DFT results

SrCaO2 (I41/amd); PBEsol+D3(BJ); unit cell volume 238.4 Å³; number of formula units Z 4